Simulation summary

formula, symmetry, functional, remark, result
TiSiO4, I41md, PBEsol, -, unit cell volume 218.3 Å³; number of formula units Z 4
Cu3Au-type Ni3In, -, HSE06, doubtful, unit cell volume (4 atoms) 51.74 Å³
CsZnSbBr4Cl2, C2, PET-OMat-S (machine-learned potential), -, unit cell volume 689.0 Å³; number of atoms in the cell 18
CoAs2, Pnnm, PET-OMat-S (machine-learned potential), -, volume of the unit cell 93.80 Å³; number of atoms in the cell 6
Ba3HfTi2O9, Cmmm, r2SCAN, -, unit cell volume (30 atoms) 400.6 Å³
Cu2Si, P-62m, r2SCAN+rVV10, -, volume of the unit cell (Z = 3) 107.2 Å³; volume per atom 11.91 Å³
Ba8PtGa2, C2/m, r2SCAN, -, cell volume 919.8 Å³; number of formula units Z 2
Zn4In4GaGe3, P1, HSE06, -, volume of the unit cell 245.7 Å³; number of atoms in the cell 12
Mg3VO4, Cmmm, HSE06, -, volume of the conventional unit cell (16 atoms) 151.2 Å³
Ni8Ge3Si, Pmm2, r2SCAN, -, cell volume V 135.7 Å³; number of formula units Z 1
NpBr3, P63/m, r2SCAN, -, volume of the unit cell (Z = 2) 243.2 Å³
Na2Mn2As2O7(AsO4), P1, r2SCAN+U, -, volume of the unit cell 255.8 Å³; number of atoms in the cell 18; volume per atom 14.21 Å³
AlGa2BNP3, Pm, MACE-MPA-0 (machine-learned potential), -, volume of the unit cell 127.0 Å³; number of formula units Z 1; volume per atom 15.87 Å³
Mg2SnO4, Cmc21, MACE-MPA-0 (machine-learned potential), -, volume of the conventional unit cell 310.0 Å³; number of atoms in the cell 28; volume per atom 11.07 Å³
BaSr2BPO3, P63mc, r2SCAN+D3(BJ), -, cell volume (16 atoms) 315.9 Å³
BaMgBiBr, R-3m, r2SCAN+SOC, -, "unit cell volume (hexagonal axes, 24 atoms) 864.3 Å³"